First-principles data

According to r2SCAN+rVV10 shifted to the HSE06 gap, C7H12ClO6P (space group P-1, No. 2) has a refractive index at 589 nm (at 28° from a) of 1.62, a refractive index at 589 nm (at 28° from c) of 1.71 and a refractive index at 589 nm (at 3° from b) of 1.78. At the HSE level, NiTcCl6 (space group P-31m, No. 162) shows a calculated least direct gap of 3.08 eV. According to r²SCAN, YPt (space group Cmcm, No. 63) has a mean Bader basin volume (Y) of 15.1 Å³ and a mean Bader basin volume (Pt) of 29.2 Å³. According to r2SCAN with spin–orbit coupling, Ag2HgSiSe2S2 (space group Fmm2, No. 42) (remark: The undoped crystal's own electrons and holes change the coefficient by 10 μV/K or more up to 10¹⁸ per cm³ at 600 K and up to 10¹⁹ at 900 K, and the second set's often at heavier doping and lower temperature too. Those values, of which some even have their sign reversed, hang on the gap, and on giving electrons and holes the same relaxation time. r2SCAN usually makes a gap too narrow. HSE06 gives these bands a gap of 1.08 eV) has a undoped Seebeck coefficient (a, 300 K) of -238 μV/K, a undoped Seebeck coefficient (a, 600 K) of -98 μV/K, a undoped Seebeck coefficient (a, 900 K) of -64 μV/K, a undoped Seebeck coefficient (b, 300 K) of -626 μV/K, a undoped Seebeck coefficient (b, 600 K) of -334 μV/K and a undoped Seebeck coefficient (b, 900 K) of -250 μV/K. At the r2SCAN+rVV10 level, C6O3N6 (space group P21, No. 4) shows a mean Bader charge (C) of 0.97 e, a mean Bader charge (O) of -0.48 e and a mean Bader charge (N) of -0.73 e. According to r²SCAN, Ta2Ni3Pd4 (space group C2/m, No. 12) has a nearest neighbours (Ta–Ni) of 2.59 Å, a nearest neighbours (Ni–Pd) of 2.61 Å and a nearest neighbours (Pd–Pd) of 2.67 Å. According to r²SCAN, potassium dodecahydro-closo-dodecaborate (K2B12H12) (space group Fm-3, No. 202) has an electronic permittivity of 2.56, an ionic permittivity of 1.80, a refractive index of 1.60, a birefringence of 0.000, a reflectance below the gap of 0.053 and an electronic polarisability of 24.0 Å³ per formula unit. At the r2SCAN+rVV10 level, Cs2MnVSe4 (space group Fddd, No. 70) shows a volume of 33.1 Å³ per atom. According to r²SCAN, Li2SiF6 (space group P321) has an elastic constant (C11) of 109 GPa, an elastic constant (C12) of 37.1 GPa, an elastic constant (C13) of 27.7 GPa, an elastic constant (C33) of 83.1 GPa, an elastic constant (C44) of 26.1 GPa and an elastic constant (C14) of -1.0 GPa. According to r2SCAN+rVV10, C8H7F3O (space group P212121, No. 19) has a distance to the next valence band of 0.00 eV. At the r²SCAN level, MnAlOsO6 (space group P-421m, No. 113) shows a bulk modulus of 246 GPa. At the r2SCAN+rVV10 level, La2Au3As3 (space group P63/mcm, No. 193) shows a states at Fermi level with spin-orbit coupling of 0.05 per eV per atom. According to r²SCAN, a neutral vacancy on the Rh sublattice in DyRh2Si2 (space group I4/mmm, No. 139) (Rh-rich) has a unrelaxed formation energy of 3.09 eV and a change of net moment without 4f moments of 0.0 μB. According to r2SCAN+U+rVV10, WCl5 (space group C2/m) has an energy above hull of 0.0 meV/atom and a density of 3.93 g/cm³. When WCl5 (C2/m) is measured, the density is 3.875 g/cm³ (298 K). At the PBEsol+D3 level, ordered LaP0.5As0.5 (space group P4/mmm, No. 123) shows a volume of 27.1 Å³ per atom. According to r²SCAN, Hf3RuCu2 (space group P4/mmm, No. 123) has a mean Bader basin volume (Hf) of 14.5 Å³, a mean Bader basin volume (Ru) of 21.5 Å³ and a mean Bader basin volume (Cu) of 17.9 Å³. According to r2SCAN+rVV10, amorphous Hf–Zr–O (30 at.% Hf, 3.3 at.% Zr and 66.7 at.% O) (remark: a learned potential made the glass; this method failed its lab check; its conductivities tend to be low) has a Allen-Feldman thermal conductivity (100 K) of 0.425 W/(m K), a Allen-Feldman thermal conductivity (150 K) of 0.592 W/(m K), a Allen-Feldman thermal conductivity (200 K) of 0.721 W/(m K), a Allen-Feldman thermal conductivity (250 K) of 0.815 W/(m K), a Allen-Feldman thermal conductivity (400 K) of 0.968 W/(m K) and a Allen-Feldman thermal conductivity (500 K) of 1.02 W/(m K). At the r2SCAN with spin–orbit coupling level, CrMn2NiN (space group P-4m2, No. 115) shows an orbital moments (spins along c, Ni) of 0.007 μB and an orbital moments (spins along a, Ni) of 0.003 μB. According to r²SCAN, MgAlF5 (space group Immm, No. 71) has an electron effective mass of 0.56 electron masses. At the r²SCAN level, BaCoZn2Ga (space group P4/mmm, No. 123) shows a states at the Fermi level of 0.28 per eV per atom. At the r2SCAN+rVV10 level, sumanene (C21H12) (space group R3c, No. 161) shows an electron mass (in the ab plane) of 9.5 m_e and an electron mass (along c) of 1.9 m_e. At the HSE level, 6H-Ba3InRu2O9 shows a calculated band gap of 1.57 eV. According to HSE, RbNa2AgO2 (space group Pnnm, No. 58) (on the lattice of RbNa2AuO2) has a mean distance to the nearest neighbour of 2.263 Å and a mean distance from the Ag site to its 2 nearest neighbours of 2.020 Å. At the r²SCAN level, YPt2Si2 (space group I4/mmm, No. 139) shows a states at Fermi level with spin-orbit coupling of 0.51 per eV per atom and a cohesive energy with spin-orbit coupling of 5.81 eV/atom. According to HSE, a randomly substituted solid solution of BaMo0.5Zr0.5O3 (space group P4/mmm, No. 123) has a calculated band gap of 1.30 eV. According to r²SCAN, the 121Sb Mössbauer spectrum of Pd14AuSb (space group Amm2, No. 38) has an isomer shift against InSb (Sb) of 1.11 mm/s, a quadrupole coupling (Sb) of -3.95 mm/s, a field gradient Vzz (Sb) of 9.02 ×10²¹ V/m² and a field gradient's asymmetry (Sb) of 0.21. At the a learned potential level, amorphous Si–Y–Ti–O–N (21.4 at.% Si, 13.6 at.% Y, 1.8 at.% Ti, 55.6 at.% O and 7.6 at.% N) shows a density of 3.570 g/cm³, a number density of 74.213 atoms/nm³ and a mean coordination of the cations of 4.999. According to r²SCAN, MgZrPt2(110) surface (space group Fm-3m, No. 225) (MgZrPt2 termination above MgZrPt2) has a work function of 4.01 eV. At the r2SCAN+rVV10 level, Sr6P2ON (space group C2/m) shows a field gradient Vzz (P) of -0.84 ×10²¹ V/m², a field gradient's asymmetry (P) of 0.45, a field gradient Vzz (O) of 0.39 ×10²¹ V/m², a field gradient's asymmetry (O) of 0.85, a quadrupole coupling size (O) of 0.241 MHz and a highest NQR line (O) of 0.065 MHz. According to r²SCAN, Sc2CuZn3 (space group R-3m, No. 166) has a resistivity from phonons at 300 K (in the basal plane) of 26.06 μΩ cm, a resistivity from phonons at 300 K (along c) of 26.76 μΩ cm, an electron-phonon coupling constant λ of 0.379 and an electrons' mean free path at 300 K of 5.435 nm. At the r2SCAN+rVV10 level, rubidium germanium bromide (RbGeBr3) (space group R3m, No. 160) shows a bulk modulus of 14 GPa. According to r²SCAN, BaLaZnNbO6 (space group P1, No. 1) has a static dielectric constant of 39.1.